With DFT (r2SCAN), we obtain for CoIn₅Tm in P4/mmm a dω_max/dP of 5.5 cm-1/GPa, a mode gamma of the highest-energy phonon of 2.18, a lowest mode Grüneisen constant from 50 cm-1 upwards of 1.3 and a modulus of volume elasticity of 79 GPa. With r2SCAN+rVV10, we obtain for Ge₃Se₂Te in P3m1 a dω_max/dP of 0.4 cm-1/GPa, a mode gamma of the highest-energy phonon of 0.07, a lowest mode Grüneisen constant from 50 cm-1 upwards of -3.4 and a modulus of volume elasticity of 34 GPa.